r2SCAN+rVV10 run on RbCeZnTe3 (Cmcm, #63) finished: formation energy from the elements = -1.28 eV/atom